Calculated properties

Task: estimate the r²SCAN shifted to the HSE06 gap with spin–orbit coupling result for F1 I1 O2 (space group #19).
Answer: long-wavelength limit of the optical refractive index n_∞ 2.07, ε_∞ 4.29, refractive index at 589 nm 2.14, long-wavelength refractive-index anisotropy 0.133, 589 nm birefringence 0.149 and V_d 20

Task: estimate the r²SCAN shifted to the HSE06 gap result for AlNb3(AsO4)6 (space group R3).
Answer: long-wavelength limit of the optical refractive index n_∞ 1.81, ε_∞ 3.27, refractive index at 589 nm 1.85, long-wavelength refractive-index anisotropy 0.008, 589 nm birefringence 0.009 and V_d 29

Task: estimate the r²SCAN shifted to the HSE06 gap result for Ca2 N4 Np1 Y1 (space group #10).
Answer: long-wavelength limit of the optical refractive index n_∞ 2.61, ε_∞ 6.80, refractive index at 589 nm 2.85, long-wavelength refractive-index anisotropy 0.334, 589 nm birefringence 0.411 and direct absorption onset at α = 1 μm⁻¹ 1.74 eV

Q: What does r²SCAN shifted to the HSE06 gap give for Ba2MgTe3O12 (space group R-3m)?
A: The long-wavelength limit of the optical refractive index n_∞ is 1.85, the ε_∞ is 3.42, the refractive index at 589 nm is 1.88, the long-wavelength refractive-index anisotropy is 0.058, the 589 nm birefringence is 0.062 and the V_d is 35.

Task: estimate the r²SCAN+rVV10 shifted to the HSE06 gap result for C8H6ClF3N2O4 (space group #2).
Answer: long-wavelength limit of the optical refractive index n_∞ 1.69, ε_∞ 2.87, refractive index at 589 nm 1.74, long-wavelength refractive-index anisotropy 0.339, 589 nm birefringence 0.396 and V_d 22

Task: estimate the r²SCAN shifted to the HSE06 gap with spin–orbit coupling result for Bi1 Lu1 O3 (space group #161).
Answer: long-wavelength limit of the optical refractive index n_∞ 2.20, ε_∞ 4.85, refractive index at 589 nm 2.30, long-wavelength refractive-index anisotropy 0.036, 589 nm birefringence 0.049 and V_d 17

Q: What does r²SCAN+rVV10 shifted to the HSE06 gap give for Cs1 K3 Sb2 Zn1 (space group #194)?
A: The long-wavelength limit of the optical refractive index n_∞ is 2.45, the ε_∞ is 5.98, the refractive index at 589 nm is 3.06, the long-wavelength refractive-index anisotropy is 0.576, the 589 nm birefringence is 1.175 and the direct absorption onset at α = 1 μm⁻¹ is 1.85 eV.

Q: What does r²SCAN shifted to the HSE06 gap give for NaLi6IrO6 (space group C2/m)?
A: The long-wavelength limit of the optical refractive index n_∞ is 2.14, the ε_∞ is 4.59, the long-wavelength refractive-index anisotropy is 0.202, the 589 nm birefringence is 2.620, the direct absorption onset at α = 1 μm⁻¹ is 1.74 eV and the calculated excess of the optical onset over the energy gap is 0.01 eV.

Q: What does r²SCAN shifted to the HSE06 gap give for LiBiS2 (space group R-3m)?
A: The long-wavelength limit of the optical refractive index n_∞ is 3.05, the ε_∞ is 9.33, the refractive index at 589 nm is 3.46, the long-wavelength refractive-index anisotropy is 0.121, the 589 nm birefringence is 0.149 and the direct absorption onset at α = 1 μm⁻¹ is 2.47 eV.

Q: What does r²SCAN+rVV10 shifted to the HSE06 gap give for C11H10N4O3 (space group P-1)?
A: The long-wavelength limit of the optical refractive index n_∞ is 1.76, the ε_∞ is 3.09, the refractive index at 589 nm is 1.80, the long-wavelength refractive-index anisotropy is 0.432, the 589 nm birefringence is 0.471 and the V_d is 25.

Q: What does r²SCAN+rVV10 shifted to the HSE06 gap give for C3H10Cd2N2Se2 (space group #36)?
A: The long-wavelength limit of the optical refractive index n_∞ is 1.95, the ε_∞ is 3.80, the refractive index at 589 nm is 2.03, the long-wavelength refractive-index anisotropy is 0.046, the 589 nm birefringence is 0.064 and the V_d is 15.

Task: estimate the r²SCAN shifted to the HSE06 gap result for Dy1 O16 V4 Y3 (space group #21).
Answer: long-wavelength limit of the optical refractive index n_∞ 2.03, ε_∞ 4.11, refractive index at 589 nm 2.08, long-wavelength refractive-index anisotropy 0.168, 589 nm birefringence 0.183 and V_d 28

Q: What does r²SCAN+rVV10 shifted to the HSE06 gap give for C10H10N2O7S2Zn2 (space group #15)?
A: The long-wavelength limit of the optical refractive index n_∞ is 1.75, the ε_∞ is 3.06, the refractive index at 589 nm is 1.80, the long-wavelength refractive-index anisotropy is 0.204, the 589 nm birefringence is 0.238 and the V_d is 22.

Q: What does r²SCAN+rVV10 shifted to the HSE06 gap give for Cl6 K1 Ta1 (space group #15)?
A: The long-wavelength limit of the optical refractive index n_∞ is 1.96, the ε_∞ is 3.82, the refractive index at 589 nm is 2.04, the long-wavelength refractive-index anisotropy is 0.015, the 589 nm birefringence is 0.022 and the V_d is 15.

Task: estimate the r²SCAN+U shifted to the HSE06 gap result for FeCm2SbO7 (space group #74).
Answer: long-wavelength limit of the optical refractive index n_∞ 2.11, ε_∞ 4.47, refractive index at 589 nm 2.17, long-wavelength refractive-index anisotropy 0.059, 589 nm birefringence 0.074 and V_d 25

Q: What does r²SCAN+rVV10 shifted to the HSE06 gap give for Ag1 Ca1 Te3 Y1 (space group #63)?
A: The long-wavelength limit of the optical refractive index n_∞ is 2.92, the ε_∞ is 8.55, the refractive index at 589 nm is 3.36, the long-wavelength refractive-index anisotropy is 0.058, the 589 nm birefringence is 0.162 and the direct absorption onset at α = 1 μm⁻¹ is 1.70 eV.